Computed values

O₆RuSr₄ in R3̄c, No. 167, 300 K by r²SCAN → phonon frequency at 50% of cumulative κ_lat (grain size 100 nm) 79 cm^-1, phonon frequency at 90% of cumulative κ_lat (grain size 100 nm) 236 cm^-1
AsNaO₉W₂ in P2₁2₁2₁, No. 19, As vacancy, at the chemical potential limit most favorable to the defect by r²SCAN with HSE06 band edges (remark: further charges may be stable) → charge-state +1 formation energy (E_F at the VB maximum) 4.29 eV, charge-state 0 formation energy (E_F at the VB maximum) 5.65 eV, charge-state -1 formation energy (E_F at the VB maximum) 7.26 eV, charge-state -2 formation energy (E_F at the VB maximum) 9.31 eV, charge-state -3 formation energy (E_F at the VB maximum) 11.54 eV
Mg4Ir7Si6 in Im-3m by r²SCAN → computed bandgap 0.0 eV
MgSc₂Zr in P4/mmm, No. 123 by r²SCAN → C11 113 GPa, C12 19.7 GPa, C13 48.8 GPa, C33 75.7 GPa, C44 60.4 GPa, C66 14.5 GPa
LaFeBN in P4/nmm by r²SCAN → 2p-projected electron count per B site in the occupied bands 2.2, centre of gravity of the occupied B 2p states with respect to the Fermi energy -3.82 eV, 2p-projected electron count per N site in the occupied bands 3.9, centre of gravity of the occupied N 2p states with respect to the Fermi energy -3.99 eV
CdInPS in R3m, No. 160 by HSE → computed bandgap 1.6 eV
CsNaPo in P4/nmm, No. 129 by HSE → atomic volume 44 Å³ per atom
AlInMg₅ in P4/mmm, No. 123 by r²SCAN → ħω_p 6.22 eV, RMS Fermi velocity 10.1 ×10⁵ m/s, resistivity–mean free path product (ρλ) 13.4 ×10⁻¹⁶ Ω m², lowest Drude plasma frequency 6.06 eV, maximum plasma frequency 6.53 eV, resistivity × MFP along the best axis 12.0 ×10⁻¹⁶ Ω m²
NbSiP in P4/nmm, (100) surface, ending in NbSiP over NbSiP by r²SCAN → average surface stress (f_xx + f_yy)/2 (positive in tension) 0.7 N/m
Ca₆Mg₅Sr in Cmmm, No. 65 by r²SCAN → mean Bader atomic volume of strontium 29.2 Å³, mean Bader atomic volume of calcium 19.6 Å³, mean Bader atomic volume of magnesium 52.0 Å³
Mn₂Pt₈Ta in C2/m, No. 12 by r²SCAN → density of electronic states at ε_F 0.71 per eV per atom
C₇H₁₁NO₈Sr in P1̄, No. 2 by r²SCAN+rVV10 → 2p-projected electron count per C site in the occupied bands 2.5, carbon 2p band centre (filled states only, valence band top at zero) -4.71 eV, 2p-projected electron count per O site in the occupied bands 4.9, oxygen 2p band centre (filled states only, valence band top at zero) -2.86 eV, 2p-projected electron count per N site in the occupied bands 3.6, nitrogen 2p band centre (filled states only, valence band top at zero) -3.53 eV
C₉H₁₇NO₃ in P2₁, No. 4 by r²SCAN+rVV10 → d_NN(H–N) 1.02 Å, d_NN(H–O) 1.03 Å, d_NN(C–H) 1.09 Å, d_NN(C–O) 1.23 Å, d_NN(C–N) 1.33 Å
IrPdZnSn in I-4m2, neutral Zn-on-Ir antisite, 32-atom cell, from the pure elements by PET-OMAD-S (machine-learned potential) → formation enthalpy 0.8 eV
NaCeTeSe in R3m by HSE → computed direct gap E_g^dir 2.40 eV
cubic GeTe(111)/orthorhombic BaCu₂Se₂(101) interface by r²SCAN+rVV10 → interface separation energy 0.70 J/m², shortest interatomic distance across the interface 2.35 Å, interfacial dipole energy 0.34 eV